Simulation summary

Tb2RuB6 (terbium ruthenium boride) (Pbam, no. 55); DFT (r2SCAN); Tb 5d partial density of states at the Fermi level per eV per Tb atom 0.19; Ru 4d partial density of states at the Fermi level per eV per Ru atom 0.14; B 2p partial density of states at the Fermi level per eV per B atom 0.033
Zr3Sb5 (zirconium antimonide) (P-4n2, no. 118); DFT (r2SCAN); calculated VBM–CBM gap 0.0 eV
CsCl4 (cesium chloride) (P2_1/c, no. 14); r2SCAN+rVV10; hull distance 1 meV per atom; atomisation energy per atom 2.31 eV atom⁻¹; crystallographic density Dx 2.95 g/cm³
VO(PO4) (C2/m); r2SCAN+rVV10 (remark: without LO-TO splitting); ω_max(Γ) 1127 1/cm
Sr4ZrN4 (strontium zirconium nitride) (P-1, no. 2); DFT (r2SCAN); single-crystal elastic constant C45 6.4 GPa; single-crystal elastic constant C46 -3.6 GPa; single-crystal elastic constant C56 0.3 GPa
intermetallic VCr2Mn3 (P4/mmm, no. 123); DFT (r2SCAN); ΔHf -0.1 eV atom⁻¹
RbRhF6 (rubidium rhodium fluoride) (R-3, no. 148); DFT (r2SCAN); θCW -9.2 K
corundum-type V2O3, point defect P(O), substitution level 1/24; DFT (r2SCAN) (remark: doubtful); length of lattice vector a 4.993 Å; lattice parameter c 14.16 Å; doped-site bond distance d_avg, averaged over the 4 nearest neighbours 2.221 Å; volumetric strain based on volume per atom 1.727 %
CaRuSi3 (I4mm); DFT (r2SCAN); electric field gradient Vzz at Ca 1.32 ×10²¹ V/m²; EFG asymmetry (Ca) 0.00; magnitude of the Ca quadrupole coupling constant 1.30 MHz; highest NQR transition frequency for Ca 0.279 MHz; electric field gradient Vzz at Ru -3.56 ×10²¹ V/m²; EFG asymmetry (Ru) 0.00
LaGaTe2 (lanthanum gallium telluride) (P2_1/m, no. 11); r2SCAN+rVV10; DOS effective mass md* of the conduction band 1.0 m_e; CB effective density of states at 300 K 2.5e+19 cm⁻³; gap to the next-higher conduction band 0.30 eV; hole effective mass mh* 0.33 m_e; density of states effective mass of holes 0.62 m_e; effective density of states in the valence band at 300 K 1.2e+19 cm⁻³
In1 N3 O9 (Cc, no. 9), point defect F(O), 4a site (0.04, 0.33, 0.81), in equilibrium with the host's decomposition products; r2SCAN with HSE06 band edges; energy of formation for net charge +1 with the electron chemical potential at the VBM -0.12 eV; energy of formation for net charge 0 with the electron chemical potential at the VBM 1.79 eV; energy of formation for net charge -1 with the electron chemical potential at the VBM 4.55 eV
Ge1 Te1 (Cmcm, no. 63); r2SCAN+rVV10; ΔHf 0.0 eV atom⁻¹ [observed: Ge1 Te1 (R3m): formation enthalpy -7.8 kcal/mol, or -0.169 eV/atom (298 K)]
Cu3 O8 P2 (P-1, no. 2); hybrid DFT (HSE06); calculated VBM–CBM gap 3.8 eV
Sn3GeSe4 (Pm); r2SCAN+rVV10; average volume per atom 26 Å^3/atom
F1 O3 V2 (Cmcm, no. 63), at T = 600 K; r2SCAN+U; median phonon MFP for thermal transport 15 nm; v_median of heat-carrying phonons 3.8 km/s; thermal-conductivity-weighted median phonon lifetime 3.7 ps
AgBiS2 (silver bismuth sulfide) (R-3m, no. 166), conduction electrons; HSE06 with spin–orbit coupling; maximum PF/τ at 300 K 7.7 ×10¹⁰ W/(m K² s); maximum PF/τ at 600 K 14 ×10¹⁰ W/(m K² s); maximum PF/τ at 900 K 22 ×10¹⁰ W/(m K² s)